{"formula": "K2SbB3O8", "sg": "P2_1/c", "xc": "r²SCAN", "bulk modulus [GPa]": 58}
{"formula": "Hf4Fe4Ge7", "sg": "I4/mmm", "xc": "r²SCAN", "bulk modulus [GPa]": 140}
{"formula": "NiPtF6", "sg": "R-3", "xc": "r2SCAN+U", "bulk modulus [GPa]": 49}
{"formula": "B1 SrSe", "observed": "bulk modulus = 46.7 GPa (298 K, isothermal)", "xc": "r2SCAN+rVV10", "bulk modulus [GPa]": 47}
{"formula": "SnCGeSi5", "sg": "Pmm2", "xc": "HSE", "bulk modulus [GPa]": 94}
{"formula": "Lu4Co2NiZn", "sg": "R-3m", "case": "at the lattice parameters of Sc4Co2NiZn", "xc": "GGA-PBEsol", "bulk modulus [GPa]": 165}
{"formula": "PbZn2O3", "sg": "Immm", "case": "at the lattice parameters of BaZn2O3", "xc": "DFT-LDA", "bulk modulus [GPa]": 124}
{"formula": "zinc-blende BeTe", "observed": "bulk modulus = 66.8 GPa", "xc": "r2SCAN+rVV10", "bulk modulus [GPa]": 61}